First-principles data

compound & space group & functional & result \\
\hline
Rb$_2$Ga$_2$Se$_3$ & C2/m, no. 12 & r2SCAN+rVV10 shifted to the HSE06 gap & calculated onset–gap separation (E$_{onset}$ − E$_{gap}$) 0.08 eV; photon energy at which the direct absorption coefficient reaches 10 μm⁻¹ 3.11 eV; direct absorption coefficient at 589 nm 1.1 per μm; theoretical maximum power conversion efficiency of a 0.5 μm thick solar cell from direct absorption 19.2 % \\
C$_{15}$H$_{12}$S$_4$ & P2$_1$2$_1$2, no. 18 & r2SCAN+rVV10 shifted to the HSE06 gap & calculated onset–gap separation (E$_{onset}$ − E$_{gap}$) 0.15 eV; photon energy at which the direct absorption coefficient reaches 10 μm⁻¹ 2.80 eV; direct absorption coefficient at 589 nm 0.00 per μm; theoretical maximum power conversion efficiency of a 0.5 μm thick solar cell from direct absorption 7.5 % \\
Cs$_3$Hg$_2$Br$_5$Cl$_2$ & I4/mmm, no. 139 & r2SCAN+rVV10 shifted to the HSE06 gap & calculated onset–gap separation (E$_{onset}$ − E$_{gap}$) 1.13 eV; photon energy at which the direct absorption coefficient reaches 10 μm⁻¹ 3.74 eV; direct absorption coefficient at 589 nm 4.8 per μm; theoretical maximum power conversion efficiency of a 0.5 μm thick solar cell from direct absorption 6.7 % \\
Bi3OsO7 & P21 & r2SCAN shifted to the HSE06 gap & calculated onset–gap separation (E$_{onset}$ − E$_{gap}$) 0.34 eV; photon energy at which the direct absorption coefficient reaches 10 μm⁻¹ 2.11 eV; direct absorption coefficient at 589 nm 9.9 per μm; theoretical maximum power conversion efficiency of a 0.5 μm thick solar cell from direct absorption 19.4 % \\
MnTaV2O8 & Cmmm & r2SCAN+U shifted to the HSE06 gap & calculated onset–gap separation (E$_{onset}$ − E$_{gap}$) 0.27 eV; photon energy at which the direct absorption coefficient reaches 10 μm⁻¹ 2.55 eV; direct absorption coefficient at 589 nm 0.00 per μm; theoretical maximum power conversion efficiency of a 0.5 μm thick solar cell from direct absorption 14.9 % \\
Sr$_2$Bi$_2$S$_5$ & P$\bar{3}$m1, no. 164 & r2SCAN+rVV10 shifted to the HSE06 gap & calculated onset–gap separation (E$_{onset}$ − E$_{gap}$) 0.53 eV; photon energy at which the direct absorption coefficient reaches 10 μm⁻¹ 2.85 eV; direct absorption coefficient at 589 nm 0.46 per μm; theoretical maximum power conversion efficiency of a 0.5 μm thick solar cell from direct absorption 14.9 % \\
CsAuSnS$_3$ & C2/m, no. 12 & r2SCAN+rVV10 shifted to the HSE06 gap & calculated onset–gap separation (E$_{onset}$ − E$_{gap}$) 0.16 eV; photon energy at which the direct absorption coefficient reaches 10 μm⁻¹ 3.29 eV; direct absorption coefficient at 589 nm 0.00 per μm; theoretical maximum power conversion efficiency of a 0.5 μm thick solar cell from direct absorption 8.4 % \\
Na$_2$MgPuCl$_8$ & P2/m, no. 10 & r2SCAN+rVV10 shifted to the HSE06 gap & calculated onset–gap separation (E$_{onset}$ − E$_{gap}$) 0.18 eV; photon energy at which the direct absorption coefficient reaches 10 μm⁻¹ 5.04 eV; direct absorption coefficient at 589 nm 0.36 per μm; theoretical maximum power conversion efficiency of a 0.5 μm thick solar cell from direct absorption 17.0 % \\
UWO$_5$ & P222$_1$, no. 17 & r2SCAN+U shifted to the HSE06 gap & calculated onset–gap separation (E$_{onset}$ − E$_{gap}$) 0.10 eV; photon energy at which the direct absorption coefficient reaches 10 μm⁻¹ 1.69 eV; direct absorption coefficient at 589 nm 9.6 per μm; theoretical maximum power conversion efficiency of a 0.5 μm thick solar cell from direct absorption 29.3 % \\
LiAgUBr$_6$ & Pnn2, no. 34 & r2SCAN+U shifted to the HSE06 gap & calculated onset–gap separation (E$_{onset}$ − E$_{gap}$) 0.09 eV; photon energy at which the direct absorption coefficient reaches 10 μm⁻¹ 4.00 eV; direct absorption coefficient at 589 nm 0.00 per μm; theoretical maximum power conversion efficiency of a 0.5 μm thick solar cell from direct absorption 7.6 % \\
Cs$_2$Ce$_2$S$_5$ & Cmce, no. 64 & r2SCAN+rVV10 shifted to the HSE06 gap & calculated onset–gap separation (E$_{onset}$ − E$_{gap}$) 0.00 eV; photon energy at which the direct absorption coefficient reaches 10 μm⁻¹ 1.64 eV; direct absorption coefficient at 589 nm 33 per μm; theoretical maximum power conversion efficiency of a 0.5 μm thick solar cell from direct absorption 32.4 % \\
Mn3Sn(PO4)6 & P1 & r2SCAN+U shifted to the HSE06 gap & calculated onset–gap separation (E$_{onset}$ − E$_{gap}$) 0.02 eV; photon energy at which the direct absorption coefficient reaches 10 μm⁻¹ 0.84 eV; direct absorption coefficient at 589 nm 7.7 per μm; theoretical maximum power conversion efficiency of a 0.5 μm thick solar cell from direct absorption 24.7 % \\
LiCuSnS$_3$ & P2$_1$/m, no. 11 & r2SCAN shifted to the HSE06 gap & calculated onset–gap separation (E$_{onset}$ − E$_{gap}$) 0.04 eV; photon energy at which the direct absorption coefficient reaches 10 μm⁻¹ 2.28 eV; direct absorption coefficient at 589 nm 8.0 per μm; theoretical maximum power conversion efficiency of a 0.5 μm thick solar cell from direct absorption 29.0 % \\
defect pyrochlore CsFe$_2$F$_6$ & Pnma, no. 62 & r2SCAN+U shifted to the HSE06 gap & calculated onset–gap separation (E$_{onset}$ − E$_{gap}$) 0.00 eV; photon energy at which the direct absorption coefficient reaches 10 μm⁻¹ 1.45 eV; direct absorption coefficient at 589 nm 0.00 per μm; theoretical maximum power conversion efficiency of a 0.5 μm thick solar cell from direct absorption 7.8 % \\
MnZrS$_3$ & P2$_1$/m, no. 11 & r2SCAN shifted to the HSE06 gap & calculated onset–gap separation (E$_{onset}$ − E$_{gap}$) 0.21 eV; photon energy at which the direct absorption coefficient reaches 10 μm⁻¹ 2.20 eV; direct absorption coefficient at 589 nm 7.3 per μm; theoretical maximum power conversion efficiency of a 0.5 μm thick solar cell from direct absorption 27.5 % \\
WSe2 & P-6m2 & r2SCAN shifted to the HSE06 gap + SOC & calculated onset–gap separation (E$_{onset}$ − E$_{gap}$) 0.24 eV; photon energy at which the direct absorption coefficient reaches 10 μm⁻¹ 2.22 eV; direct absorption coefficient at 589 nm 6.7 per μm; theoretical maximum power conversion efficiency of a 0.5 μm thick solar cell from direct absorption 24.0 % \\
Cu$_3$POSe$_3$ & Cm, no. 8 & r2SCAN shifted to the HSE06 gap & calculated onset–gap separation (E$_{onset}$ − E$_{gap}$) 0.42 eV; photon energy at which the direct absorption coefficient reaches 10 μm⁻¹ 2.50 eV; direct absorption coefficient at 589 nm 5.2 per μm; theoretical maximum power conversion efficiency of a 0.5 μm thick solar cell from direct absorption 21.0 % \\
Ba$_3$Gd$_2$IrO$_9$ & P$\bar{3}$m1, no. 164 & r2SCAN shifted to the HSE06 gap & calculated onset–gap separation (E$_{onset}$ − E$_{gap}$) 0.15 eV; photon energy at which the direct absorption coefficient reaches 10 μm⁻¹ 2.70 eV; direct absorption coefficient at 589 nm 8.1 per μm; theoretical maximum power conversion efficiency of a 0.5 μm thick solar cell from direct absorption 24.9 % \\
Mo2CrSi6 & C222 & r2SCAN shifted to the HSE06 gap & calculated onset–gap separation (E$_{onset}$ − E$_{gap}$) 0.65 eV; photon energy at which the direct absorption coefficient reaches 10 μm⁻¹ 1.51 eV; direct absorption coefficient at 589 nm 51 per μm; theoretical maximum power conversion efficiency of a 0.5 μm thick solar cell from direct absorption 11.1 % \\
CsPuSe2 & R-3m & r2SCAN+rVV10 shifted to the HSE06 gap & calculated onset–gap separation (E$_{onset}$ − E$_{gap}$) 0.72 eV; photon energy at which the direct absorption coefficient reaches 10 μm⁻¹ 2.64 eV; direct absorption coefficient at 589 nm 0.00 per μm; theoretical maximum power conversion efficiency of a 0.5 μm thick solar cell from direct absorption 10.4 % \\
AgAsSe$_2$ & R$\bar{3}$, no. 148 & r2SCAN+rVV10 shifted to the HSE06 gap & calculated onset–gap separation (E$_{onset}$ − E$_{gap}$) 0.19 eV; photon energy at which the direct absorption coefficient reaches 10 μm⁻¹ 2.35 eV; direct absorption coefficient at 589 nm 2.9 per μm; theoretical maximum power conversion efficiency of a 0.5 μm thick solar cell from direct absorption 23.5 % \\
K$_2$GaSbBr$_6$ & R3, no. 146 & r2SCAN shifted to the HSE06 gap + SOC & calculated onset–gap separation (E$_{onset}$ − E$_{gap}$) 0.17 eV; photon energy at which the direct absorption coefficient reaches 10 μm⁻¹ 2.09 eV; direct absorption coefficient at 589 nm 11 per μm; theoretical maximum power conversion efficiency of a 0.5 μm thick solar cell from direct absorption 28.0 % \\
NaPtPaSe3 & Cmcm & r2SCAN shifted to the HSE06 gap & calculated onset–gap separation (E$_{onset}$ − E$_{gap}$) 0.23 eV; photon energy at which the direct absorption coefficient reaches 10 μm⁻¹ 1.75 eV; direct absorption coefficient at 589 nm 15 per μm; theoretical maximum power conversion efficiency of a 0.5 μm thick solar cell from direct absorption 26.6 % \\
Li2MnBr5 & Cm & r2SCAN+U+rVV10 shifted to the HSE06 gap & calculated onset–gap separation (E$_{onset}$ − E$_{gap}$) 0.28 eV; photon energy at which the direct absorption coefficient reaches 10 μm⁻¹ 2.04 eV; theoretical maximum power conversion efficiency of a 0.5 μm thick solar cell from direct absorption 22.6 % \\